compound; functional; remark; interfacial separation [angstrom]
strontium(001)/diamond-structured carbon(111) interface; r²SCAN+rVV10; -; 2.33
CuAu(101) on MoO3(100) (molybdite structure); r²SCAN+rVV10; -; 2.12
tantalum(110)/aluminum fluoride (101̄0) interface; r²SCAN+rVV10; -; 1.90
lead(001)/niobium pentoxide (110) interface; r²SCAN+rVV10; -; 2.35
palladium(001)/strontium hafnate (001) interface; r²SCAN+rVV10; -; 1.91
palladium(001)/gallium phosphate (011̄2) interface; r²SCAN+rVV10; -; 1.82
nickel(001)/Ca-terminated calcium stannate (010) interface; r²SCAN+rVV10; -; 2.02
Hf(0001) on ZnGa2O4(001) (spinel structure); r²SCAN+rVV10; the interface didn't stay intact; 0.76
ruthenium aluminide (110)/lanthanum aluminate (101̄0) interface; r²SCAN+rVV10; -; 1.53
Pt(111) on W-ended WC(0001) (tungsten carbide structure); r²SCAN+rVV10; -; 2.08
iridium(111)/corundum-structured indium oxide (011̄2) interface; r²SCAN+rVV10; -; 2.12
niobium(110)/TiO2-terminated barium titanate (001) interface; r²SCAN+rVV10; -; 1.81
silver(111)/lanthanum indate (010) interface; r²SCAN+rVV10; -; 1.94
platinum(001)/lithium metasilicate (100) interface; r²SCAN+rVV10; -; 2.26
CuZn(110)/zinc gallate (001) interface; r²SCAN+rVV10; -; 1.74
silver(001)/cadmium fluoride (111) interface; r²SCAN+rVV10; -; 2.24